First-principles data

At the PBEsol level, TiZnO3 (P-1) shows a volume of the conventional unit cell (Z = 2) of 140.8 Å³.

At the SevenNet-0 (machine-learned potential) level, wurtzite CdTe (P63mc) shows a volume of the conventional unit cell of 145.7 Å³, a number of formula units Z of 2 and a volume per atom of 36.43 Å³.

At the SevenNet-0 (machine-learned potential) level, AlMo (P4/mmm) shows a volume of the conventional unit cell (2 atoms) of 30.89 Å³.

At the optB86b-vdW level, Al3PAs2 (Imm2) shows a volume of the conventional unit cell of 268.2 Å³ and a number of formula units Z of 2.

At the r²SCAN+D3(BJ) level, In2Mg5Sr (Immm) shows a volume of the conventional unit cell (Z = 2) of 417.4 Å³.

At the r²SCAN level, W2ScC3 (P63/mmc) shows a volume of the conventional unit cell of 129.8 Å³, a number of atoms in the cell of 12 and a volume per atom of 10.82 Å³.

At the SCAN level, SrCaHgGe (I-4m2) shows a volume of the conventional unit cell of 217.2 Å³, a number of atoms in the cell of 8 and a volume per atom of 27.15 Å³.

At the HSE06 level, NbK2SbO6 (I4/mmm) shows a volume of the conventional unit cell (40 atoms) of 499.2 Å³.

According to PET-OMat-S (machine-learned potential), PdNi3 (P-6m2) has a volume of the conventional unit cell of 48.52 Å³, a number of atoms in the cell of 4 and a volume per atom of 12.13 Å³.

According to PBEsol, Ag4FCl3 (P4/mmm) has a volume of the conventional unit cell of 150.7 Å³ and a number of atoms in the cell of 8.

According to r²SCAN+U+rVV10, RbNaMn2O4 (Pmn21) has a volume of the conventional unit cell of 200.0 Å³ and a number of formula units Z of 2.

At the r²SCAN+rVV10 level, Ag3CeTe3 (R-3) shows a volume of the conventional unit cell (hexagonal axes) of 1186 Å³, a number of formula units Z of 6 and a volume per atom of 28.23 Å³.

At the r²SCAN level, γ-P3N5 (Imm2) shows a volume of the conventional unit cell of 155.5 Å³ and a number of atoms in the cell of 16.

At the HSE06 level, Sc4Au3AgO8 (Pmma) shows a volume of the conventional unit cell (32 atoms) of 442.6 Å³ and a volume per atom of 13.83 Å³.

According to r²SCAN, HfTiO4 (I41/a) has a volume of the conventional unit cell of 254.6 Å³, a number of atoms in the cell of 24 and a volume per atom of 10.61 Å³.

At the optB88-vdW level, Au2Cs3Cl2Br3 (I4/mmm) shows a volume of the conventional unit cell (20 atoms) of 740.1 Å³ and a volume per atom of 37.01 Å³.

According to r²SCAN, Ni6Sr3As4P2 (Immm) has a volume of the conventional unit cell of 520.5 Å³, a number of formula units Z of 2 and a volume per atom of 17.35 Å³.

According to r²SCAN, VTaTi4Sr5KN12 (P4mm) has a volume of the conventional unit cell (Z = 1) of 351.6 Å³.

At the PBEsol level, La3Sb2Te (P-3m1) shows a volume of the conventional unit cell of 199.9 Å³, a number of atoms in the cell of 6 and a volume per atom of 33.32 Å³.

According to r²SCAN, La5Ir6In11 (Cmmm) has a volume of the conventional unit cell (44 atoms) of 1021 Å³.

According to r²SCAN, Ag8ScZr (P4/m) has a volume of the conventional unit cell of 178.2 Å³ and a number of formula units Z of 1.

According to MEAM (force field), Ni8Co4Fe (C2/m) has a volume of the conventional unit cell of 288.3 Å³, a number of formula units Z of 2 and a volume per atom of 11.09 Å³.

According to rev-vdW-DF2, NaHSe (Ama2) has a volume of the conventional unit cell of 270.8 Å³ and a number of atoms in the cell of 12.

At the HSE06 level, RhBaAsO6 (P312) shows a volume of the conventional unit cell of 127.2 Å³ and a number of atoms in the cell of 9.

According to r²SCAN, SnHf3 (Pm-3m) has a volume of the conventional unit cell (Z = 1) of 86.09 Å³.

At the PBEsol level, GaZr2C (R3m) shows a volume of the conventional unit cell (hexagonal axes) of 199.3 Å³, a number of atoms in the cell of 12 and a volume per atom of 16.61 Å³.

According to SevenNet-l3i5 (machine-learned potential), Ga3PAsSb (P3m1) has a volume of the conventional unit cell of 146.7 Å³, a number of formula units Z of 1 and a volume per atom of 24.46 Å³.

At the N12 level, SrCa3Ag6Ga2 (R3m) shows a volume of the conventional unit cell (hexagonal axes) of 783.6 Å³ and a number of formula units Z of 3.

At the PBEsol level, Al8Mn4Lu (I4/mmm) shows a volume of the conventional unit cell of 366.9 Å³ and a number of atoms in the cell of 26.

According to PBEsol, Hg2Sn2SeTe3 (I4/mmm) has a volume of the conventional unit cell of 444.9 Å³ and a number of formula units Z of 2.

According to PET-MAD-S 1.6+D3(BJ) (machine-learned potential), BiLiF4 (R-3m) has a volume of the conventional unit cell (hexagonal axes, Z = 3) of 241.4 Å³.

At the PBEsol level, otavite (CdCO3) (R-3c) shows a volume of the conventional unit cell (hexagonal axes) of 344.8 Å³, a number of atoms in the cell of 30 and a volume per atom of 11.49 Å³.